Calculated properties

- Ba2YInTe5 (space group Cmc21, orthorhombic): PBE+D3 unit cell volume 1269 Å³, number of atoms in the cell 36
- AgCuAl2S4 (space group I-42m): DFT-r2SCAN unit cell volume 315.2 Å³, number of formula units Z 2
- Cs2AuF (space group R-3m, rhombohedral): DFT-PBEsol unit cell volume (hexagonal axes, Z = 3) 407.0 Å³
- CaCrCl6 (space group R3, rhombohedral): r2SCAN+rVV10 unit cell volume (hexagonal axes, 24 atoms) 599.3 Å³, volume per atom 24.97 Å³